* SiP (R3m): r2SCAN total spin moment 0.00 μB/formula unit
* FeBaAs2 (P2_1/m): PBE net magnetic moment 0.00 μB per formula unit
* NaMnTiF6 (P312): r2SCAN total magnetic moment per formula unit 0.00 μB
* bixbyite Al2O3: r2SCAN total magnetic moment 0.00 μB per formula unit